DFT results

Task: estimate the GGA-PBEsol result for TiZnB (P-3m1).
Answer: lowest Γ-point phonon frequency excluding acoustic modes (imaginary reported as negative) 95.04 cm-1, ρab (phonon-limited, 300 K) 25.78 μΩ·cm, c-axis electron-phonon resistivity at 300 K 89.81 μΩ·cm, e-ph coupling constant 0.486 and electronic MFP λe (T = 300 K) 6.778 nm

Q: What does LDA give for Mg₃Ga (Pm3̄m)?
A: The lowest Γ-point phonon frequency excluding acoustic modes (imaginary reported as negative) is 135.7 cm-1.

Q: What does GGA-PBEsol give for InGa₂PAs₂ (P3m1)?
A: The lowest Γ-point phonon frequency excluding acoustic modes (imaginary reported as negative) is 43.57 cm-1, the average κL at 300 K is 15.75 W/(m K), the lattice thermal conductivity perpendicular to the c axis at 300 K is 17.09 W/(m K), the κL along the c axis at 300 K is 13.06 W/(m K) and the average κL at 300 K (isotopically pure) is 15.90 W/(m K).

Q: What does LDA give for MgAuGa (F4̄3m)?
A: The lowest Γ-point phonon frequency excluding acoustic modes (imaginary reported as negative) is 139.2 cm-1.

Task: estimate the GGA-PBEsol result for NbNi₂Ag (P4/mmm).
Answer: lowest Γ-point phonon frequency excluding acoustic modes (imaginary reported as negative) 114.3 cm-1

Task: estimate the PET-OMat-S (machine-learned potential) result for ordered HgS₀.₂Se₀.₈ (I4̄).
Answer: lowest Γ-point phonon frequency excluding acoustic modes (imaginary reported as negative) 22.61 cm-1

Task: estimate the HSE12 result for CV₂ (P3̄m1).
Answer: lowest Γ-point phonon frequency excluding acoustic modes (imaginary reported as negative) 193.2 cm-1

Q: What does MACE-MPA-0 (machine-learned potential) give for Co₂GaGe (Fm3̄m) (+1.5% biaxial strain in the (001) plane)?
A: The lowest Γ-point phonon frequency excluding acoustic modes (imaginary reported as negative) is 148.2 cm-1.

Task: estimate the rVV10 result for ordered HfS₁.₂₅Te₀.₇₅ (Pm).
Answer: lowest Γ-point phonon frequency excluding acoustic modes (imaginary reported as negative) 18.42 cm-1

Task: estimate the MACE-MPA-0 (machine-learned potential) result for wurtzite CdO (+1% uniaxial strain along [1-100]).
Answer: lowest Γ-point phonon frequency excluding acoustic modes (imaginary reported as negative) 55.77 cm-1

Q: What does LDA give for ordered Ca₀.₅Sr₀.₅F (R3̄m)?
A: The lowest Γ-point phonon frequency excluding acoustic modes (imaginary reported as negative) is 88.33 cm-1.

Task: estimate the r²SCAN+D3(BJ) result for Sb₂Se₂Te (R3m) (+2.4% uniaxial strain along [1-100]).
Answer: lowest Γ-point phonon frequency excluding acoustic modes (imaginary reported as negative) 41.74 cm-1

Task: estimate the GGA-PBEsol result for LaAu₂SbAs (P4/nmm).
Answer: lowest Γ-point phonon frequency excluding acoustic modes (imaginary reported as negative) -55.03 cm-1

Task: estimate the r²SCAN result for CsMgBiBr₆ (P312).
Answer: lowest Γ-point phonon frequency excluding acoustic modes (imaginary reported as negative) 27.55 cm-1, relative permittivity εr (electronic contribution, averaged over directions) 3.087, isotropically averaged refractive index n(λ → ∞) 1.757 and ne − no -0.176

Q: What does GGA-PBEsol give for ZnZr2Sn (I4/mmm)?
A: The lowest Γ-point phonon frequency excluding acoustic modes (imaginary reported as negative) is 130.6 cm-1, the ρab (phonon-limited, 300 K) is 18.27 μΩ·cm, the c-axis electron-phonon resistivity at 300 K is 55.70 μΩ·cm, the e-ph coupling constant is 0.427 and the electronic MFP λe (T = 300 K) is 6.231 nm.

Q: What does SevenNet-l3i5 (machine-learned potential) give for Hf2CO (I41/amd)?
A: The lowest Γ-point phonon frequency excluding acoustic modes (imaginary reported as negative) is 102.3 cm-1.

Task: estimate the GGA-PBEsol result for ZrTi5O3 (P31m).
Answer: lowest Γ-point phonon frequency excluding acoustic modes (imaginary reported as negative) 143.3 cm-1

Q: What does GGA-PBEsol give for LaInAlGe2 (P3m1)?
A: The lowest Γ-point phonon frequency excluding acoustic modes (imaginary reported as negative) is 79.38 cm-1.

Q: What does PET-OMat-S (machine-learned potential) give for Nb₅Pd (Cmmm)?
A: The lowest Γ-point phonon frequency excluding acoustic modes (imaginary reported as negative) is 111.8 cm-1.

Task: estimate the HSE result for Pd₅In (P4/mmm).
Answer: lowest Γ-point phonon frequency excluding acoustic modes (imaginary reported as negative) 70.62 cm-1

Q: What does CAM-B3LYP give for monoclinic Ag₂CO₃ (at 5 GPa)?
A: The lowest Γ-point phonon frequency excluding acoustic modes (imaginary reported as negative) is 19.25 cm-1.

Task: estimate the GGA-PBEsol result for MgRuO4 (Pnc2).
Answer: lowest Γ-point phonon frequency excluding acoustic modes (imaginary reported as negative) 159.0 cm-1

Task: estimate the GGA-PBEsol result for La3AuGa2 (P4/mmm) (-1.5% biaxial strain in the (001) plane).
Answer: lowest Γ-point phonon frequency excluding acoustic modes (imaginary reported as negative) 50.64 cm-1

Q: What does MEAM (force field) give for L12 VPd₃ (+2.25% uniaxial strain along [111], other dimensions held) (remark: not the ground state)?
A: The lowest Γ-point phonon frequency excluding acoustic modes (imaginary reported as negative) is 132.2 cm-1.

Q: What does GGA-PBEsol give for TiNiSi (P-62m)?
A: The lowest Γ-point phonon frequency excluding acoustic modes (imaginary reported as negative) is 138.7 cm-1.

Q: What does HSE give for rhombohedral Bi (R-3m) (+0.8% biaxial strain in the (11-20) plane)?
A: The lowest Γ-point phonon frequency excluding acoustic modes (imaginary reported as negative) is 92.23 cm-1.

Task: estimate the MACE-MPA-0 (machine-learned potential) result for NiAs-type AlP (P6₃/mmc) (at 8 GPa).
Answer: lowest Γ-point phonon frequency excluding acoustic modes (imaginary reported as negative) 191.6 cm-1

Q: What does PET-OMat-S (machine-learned potential) give for Cu2HgSiSTe2Se (Cm) (+1.2% shear strain between [001] and [010])?
A: The lowest Γ-point phonon frequency excluding acoustic modes (imaginary reported as negative) is 20.64 cm-1.

Task: estimate the PET-OMat-S (machine-learned potential) result for BaCaMg (I4mm) (+1% biaxial strain in the (110) plane).
Answer: lowest Γ-point phonon frequency excluding acoustic modes (imaginary reported as negative) 79.97 cm-1